[PBEsol] BaCd2 [P6/mmm]: volume of the unit cell (Z = 1) = 92.10 Å³
[r2SCAN] AuLi₂Na₂ [P4/nmm, No. 129]: volume of the unit cell (Z = 2) = 253.5 Å³, volume per atom = 25.35 Å³
[r2SCAN] SnIn₃Pt₂Ba₂ [Cm, No. 8]: volume of the unit cell = 437.1 Å³, number of formula units Z = 2
[PBEsol] GaCu₂AgTe₄ [I-42m, No. 121]: volume of the unit cell = 428.3 Å³, number of formula units Z = 2
[PBE] Hf₄SiC [Imma, No. 74]: volume of the unit cell = 461.5 Å³, number of atoms in the cell = 24
[r2SCAN+U] CuFeCrO3 [Cmcm]: volume of the unit cell (Z = 4) = 238.1 Å³
[r2SCAN] Pt₂Nb₃Ti₄ [P-3m1, No. 164]: volume of the unit cell (Z = 1) = 145.7 Å³, volume per atom = 16.19 Å³
[MACE-MPA-0 (machine-learned potential)] NiHf₄Si [I422, No. 97]: volume of the unit cell = 220.3 Å³, number of formula units Z = 2, volume per atom = 18.36 Å³
[r2SCAN] ZnCdGeS₄ [Imma, No. 74]: volume of the unit cell = 568.4 Å³, number of formula units Z = 4, volume per atom = 20.30 Å³
[r2SCAN] InCu₄Y₂Ge₃ [P-4m2, No. 115]: volume of the unit cell (10 atoms) = 174.5 Å³
[PBEsol] Fr2AsOCl3F2 [Cm]: volume of the unit cell = 485.9 Å³, number of atoms in the cell = 18
[r2SCAN] Sr₂ZnWO₆ (strontium zinc tungstate) [P2₁/c, No. 14]: volume of the unit cell (Z = 2) = 250.0 Å³, volume per atom = 12.50 Å³